Formula & Symmetry & Method & Result \\
\hline
Li4MnPdO6 & C2 & r2SCAN+U & electron effective mass along an axis tilted 9 degrees from [101] 1.1 m_e; electron effective mass along the b axis 1.8 m_e; electron effective mass along an axis tilted 9 degrees from [10$\bar{1}$] 4.0 m_e \\
K$_{2}$Be$_{2}$Si$_{6}$O$_{15}$ & Cmc2$_{1}$ & DFT (r2SCAN) & electron m* (∥ a) 0.54 m_e; electron effective mass along the b axis 0.55 m_e; electron effective mass along c 0.56 m_e \\
La$_{2}$BiCuS$_{5}$ & Pnma & DFT (r2SCAN) & electron effective mass along the b axis 0.82 m_e; electron effective mass along c 3.4 m_e; electron m* (∥ a) 3.6 m_e \\
CsKSiSe$_{2}$S & C2/m & r2SCAN+rVV10 & electron effective mass along an axis tilted 14 degrees from [101] 0.70 m_e; electron effective mass along the b axis 0.92 m_e; electron effective mass along an axis tilted 9 degrees from [10$\bar{1}$] 4.2 m_e \\
K$_{4}$MgW$_{3}$O$_{12}$ & P$\bar{1}$ & DFT (r2SCAN) & electron effective mass along an axis tilted 6 degrees from [10$\bar{1}$] 1.1 m_e; electron effective mass along an axis tilted 9 degrees from [1$\bar{1}$1] 1.3 m_e; electron effective mass along an axis tilted 16 degrees from [111] 1.6 m_e \\
MnSbF4 & I41/amd & r2SCAN+U & m$_{e}$* (∥ ab) 0.77 m_e; electron effective mass along c 10 m_e \\
LiPdF$_{4}$ & P2$_{1}$/c & DFT (r2SCAN) & electron effective mass along c 1.7 m_e; electron effective mass along the b axis 2.9 m_e \\
thallium carbonate & C2/m & r2SCAN+rVV10 & CB effective mass m$_{e}$* at 4° from the a* direction 1.2 m_e; m$_{e}$* perpendicular to that axis 0.47 m_e \\
C$_{16}$H$_{20}$O & P2$_{1}$ & r2SCAN+rVV10 & electron effective mass along the b axis 1.3 m_e; electron effective mass along an axis tilted 4 degrees from [101] 22 m_e; electron effective mass along an axis tilted 6 degrees from [10$\bar{1}$] 27 m_e \\
Ag$_{5}$Pd$_{2}$F$_{12}$ & P$\bar{1}$ & DFT (r2SCAN) & electron effective mass along an axis tilted 9 degrees from [10$\bar{1}$] 6.6 m_e; electron effective mass at 15° from the b axis 16 m_e; electron effective mass along an axis tilted 27 degrees from [1$\bar{1}$1] 19 m_e \\
lithium bismuthate & Pccn & DFT (r2SCAN) & electron effective mass along the b axis 0.29 m_e; electron effective mass along c 0.30 m_e; electron m* (∥ a) 0.37 m_e \\
Sc$_{2}$OBr$_{3}$ & C2/m & r2SCAN+rVV10 & electron effective mass along the b axis 2.1 m_e; electron effective mass at 19° from the a axis 2.9 m_e; electron effective mass at 19° from the normal to the ab plane 7.5 m_e \\
(NH4)2CuF4·2H2O & C2/c & r2SCAN+rVV10 & electron effective mass along c 14 m_e \\
Ca2Ag2IrO6 & C2/m & DFT (r2SCAN) & electron effective mass along an axis tilted 9 degrees from [101] 7.6 m_e; electron effective mass along the b axis 10 m_e; electron effective mass along an axis tilted 13 degrees from [10$\bar{1}$] 12 m_e \\
LiBaPuTe3 & Cmcm & r2SCAN+rVV10 & electron effective mass along c 16 m_e; electron m* (∥ a) 20 m_e; electron effective mass along the b axis 37 m_e \\
Sr3Al2As4 & C2/c & r2SCAN+rVV10 & electron effective mass along the b axis 0.56 m_e; electron effective mass at 8° from the normal to the ab plane 0.57 m_e; electron effective mass at 8° from the a axis 1.5 m_e \\
ZrTe6Cl6 & Pbcm & r2SCAN+rVV10 & electron effective mass along c 0.69 m_e; electron m* (∥ a) 3.7 m_e; electron effective mass along the b axis 6.1 m_e \\
AgBiPdS$_{3}$ & P2$_{1}$2$_{1}$2$_{1}$ & DFT (r2SCAN) & electron effective mass along c 0.81 m_e; electron effective mass along the b axis 0.89 m_e; electron m* (∥ a) 1.3 m_e \\
C12H10CoKN10 & C2/c & r2SCAN+rVV10 & electron effective mass along the b axis 16 m_e; electron effective mass at 16° from the normal to the ab plane 28 m_e; electron effective mass at 16° from the a axis 39 m_e \\
Mg3Si4O10(O2) & Cc & r2SCAN+rVV10 & electron effective mass at 6° from the a axis 4.4 m_e; electron effective mass along the b axis 7.1 m_e; electron effective mass at 6° from the normal to the ab plane 16 m_e \\
Zn$_{9}$Mn$_{3}$(PO$_{4}$)$_{8}$ & P$\bar{1}$ & r2SCAN+U & CB effective mass m$_{e}$* at 8° from the a* direction 0.45 m_e; electron effective mass along an axis tilted 5 degrees from [01$\bar{1}$] 0.47 m_e; electron effective mass along an axis tilted 6 degrees from [011] 0.50 m_e \\
C$_{12}$H$_{12}$BiI$_{3}$N$_{2}$ & P$\bar{1}$ & r2SCAN+rVV10 & electron effective mass along an axis tilted 9 degrees from [110] 0.95 m_e; electron effective mass along an axis tilted 17 degrees from [1$\bar{1}$0] 1.5 m_e; electron effective mass at 13° from the normal to the ab plane 4.9 m_e \\
NaCaBr3 & R-3 & r2SCAN+rVV10 & m$_{e}$* (∥ ab) 0.35 m_e; electron effective mass along c 0.36 m_e \\
Sr$_{2}$YNi$_{2}$AlO$_{7}$ & Ima2 & r2SCAN+U & electron effective mass along c 1.3 m_e; electron effective mass along the b axis 1.3 m_e; electron m* (∥ a) 1.3 m_e \\
Li2AgThCl8 & P-1 & r2SCAN+rVV10 & electron effective mass along an axis tilted 7 degrees from [1$\bar{1}$0] 5.3 m_e; electron effective mass along an axis tilted 15 degrees from [11$\bar{1}$] 8.8 m_e; electron effective mass along an axis tilted 3 degrees from [111] 42 m_e \\
BaGeO3 & P-62m & DFT (r2SCAN) & m$_{e}$* (∥ ab) 0.43 m_e; electron effective mass along c 0.44 m_e \\
(C6H6O2)(C10H2N4) & P-1 & r2SCAN+rVV10 & electron effective mass at 10° from the b axis 1.2 m_e; electron effective mass along an axis tilted 4 degrees from [10$\bar{1}$] 2.6 m_e; electron effective mass along an axis tilted 21 degrees from [101] 5.0 m_e \\
In$_{2}$SiF$_{8}$ & C2/m & r2SCAN+rVV10 & electron m* (∥ a) 0.37 m_e; electron effective mass along the b axis 0.71 m_e \\
InCr5Se8 & C2/m & DFT (r2SCAN) & electron effective mass along the b axis 0.83 m_e; electron effective mass along an axis tilted 8 degrees from [101] 0.94 m_e; electron mass 20° off the c-axis 3.5 m_e \\
EuMoO$_{4}$F & P2$_{1}$/c & DFT (r2SCAN) & electron m* (∥ a) 22 m_e \\
Sr2PtHfO6 & P21/c & DFT (r2SCAN) & m$_{e}$* (⊥ ab) 0.45 m_e; electron m* (∥ a) 0.67 m_e; electron effective mass along the b axis 0.68 m_e \\
Ca$_{3}$SF$_{3}$ & R$\bar{3}$ & DFT (r2SCAN) & m$_{e}$* (∥ ab) 1.5 m_e; electron effective mass along c 4.7 m_e \\